[r²SCAN+rVV10] 1T-SiTe2 [P-3m1]: interband part of Im ε(ω) at a photon energy of 3 eV = 13, interband part of Im ε(ω) at a photon energy of 5 eV = 13
[r²SCAN+rVV10] P-3m1 Zr5Te6(10-10) on R-3m GaGeTe(0001) (remark: this method failed a lab check: work of separation): work of separation W_sep = 0.228 J m-2
[r2SCAN] SnPd6Y2 [#164]: occupation n_4d per Y atom = 1.8, mean energy of the filled yttrium 4d states measured from the Fermi level = -2.76 eV, occupation n_4d per Pd atom = 9.3, mean energy of the filled palladium 4d states measured from the Fermi level = -3.10 eV, occupation n_5s per Sn atom = 1.3, mean energy of the filled tin 5s states measured from the Fermi level = -8.42 eV
[r2SCAN] Au6La5Ca [#71]: calcium electric field gradient (Vzz) = -0.28 ×10²¹ V/m², ηQ(Ca) = 0.65, modulus of the calcium nuclear quadrupole coupling e²Qq/h = 0.274 MHz, Ca NQR frequency ν_NQR (highest line) = 0.056 MHz